First-principles data

* Na2InTi(PO4)3 [Cc]: r2SCAN+rVV10 volume of the unit cell (Z = 4) 959.9 Å³
* Ta5W4Cr [P4/mmm]: r2SCAN volume of the unit cell (Z = 1) 164.6 Å³
* La3YC8 [Immm]: HSE06 volume of the unit cell (24 atoms) 388.8 Å³
* Gd8Lu7GaO24 [P-1]: r2SCAN volume of the unit cell 537.2 Å³, number of formula units Z 1, volume per atom 13.43 Å³
* SnWO4 [P2/c]: r2SCAN volume of the unit cell 187.6 Å³, number of atoms in the cell 12
* FeAl6 [Cmcm]: OFR2 volume of the unit cell 409.4 Å³, number of formula units Z 4, volume per atom 14.62 Å³
* Sr4Zn [I4/mmm]: AM05 volume of the unit cell (Z = 2) 388.5 Å³
* KPb2Cl5 [P21/c]: r2SCAN (remark: it relaxed far from the starting structure) volume of the unit cell (32 atoms) 892.2 Å³
* CaAg3Si2 [Cmmm]: LDA volume of the unit cell 212.1 Å³, number of formula units Z 2
* GaAl2N3 [I-4m2]: PBEsol volume of the unit cell (12 atoms) 129.3 Å³
* TiTaAl2 [Pmmm]: PBEsol volume of the unit cell 64.14 Å³, number of atoms in the cell 4
* WPt5 [R32]: r2SCAN volume of the unit cell (hexagonal axes, Z = 3) 274.4 Å³
* In2Ga3BP6 [Pmm2]: HSE06 volume of the unit cell 244.6 Å³, number of atoms in the cell 12
* Ba3Al2As4 [Pnma]: r2SCAN+rVV10 volume of the unit cell 1043 Å³, number of formula units Z 4, volume per atom 28.97 Å³
* CaMgIn2 [Fm-3m]: PBEsol volume of the unit cell (Z = 4) 393.3 Å³
* Na2CdSnS4 [I-4]: r2SCAN volume of the unit cell (Z = 2) 427.5 Å³
* IrCu2Ga7 [P4/mnc]: r2SCAN volume of the unit cell (Z = 4) 614.8 Å³, volume per atom 15.37 Å³
* MgPd5Te [P4/mmm]: LAK volume of the unit cell (Z = 1) 128.0 Å³, volume per atom 18.29 Å³
* Ta4Pt2CoNiCu4Al4 [I-42m]: SG4 volume of the unit cell (Z = 2) 449.0 Å³
* hexagonal ReB2: BLYP volume of the unit cell 56.76 Å³, number of formula units Z 2
* CsSrYBr6 [P-31c]: r2SCAN+rVV10 volume of the unit cell (Z = 2) 747.2 Å³
* Pd2CoNiSb8 [P-1]: MACE-MPA-0 (machine-learned potential) volume of the unit cell (12 atoms) 263.2 Å³, volume per atom 21.93 Å³
* LiSc2O3H [Immm]: r2SCAN volume of the unit cell 121.5 Å³, number of formula units Z 2
* WNb2S4Se2 [P3m1]: rev-vdW-DF2 volume of the unit cell (9 atoms) 182.5 Å³
* LaCuO3 [Pnma]: r2SCAN volume of the unit cell 238.4 Å³, number of formula units Z 4, volume per atom 11.92 Å³
* BaSrAg2S2Se [Cm]: r2SCAN volume of the unit cell (14 atoms) 377.5 Å³
* Ti2ReGa2 [P4/mbm]: r2SCAN volume of the unit cell 151.0 Å³, number of formula units Z 2, volume per atom 15.10 Å³
* Al2In2P2AsSb [P1]: AM05 volume of the unit cell 204.0 Å³, number of formula units Z 1
* CuGe2P3 [Cc]: r2SCAN+rVV10 volume of the unit cell 454.6 Å³, number of formula units Z 4
* RuCoSi2 [P4/mmm]: TPSS volume of the unit cell (4 atoms) 45.98 Å³
* In2Al3Ga3N2As6 [C2]: PET-OMAD-S (machine-learned potential) volume of the unit cell 658.0 Å³, number of atoms in the cell 32, volume per atom 20.56 Å³
* Sr2AlV11O22 [Amm2]: r2SCAN+U volume of the unit cell 760.3 Å³, number of formula units Z 2